Crystal	Space group	Theory	Wavelength (dip in reflectance) [nm]	Reflectance (dip in reflectance) [%]
Ge1 La1 Rh2 Sb1	P4/nmm, no. 129	r²SCAN	540	40
SrCu5P2	Immm	r²SCAN	630	25
LaPdCu	P-6m2	r²SCAN	640	43
Co1 Cu2 O4	Fd3̄m, no. 227	r2SCAN+U	410	39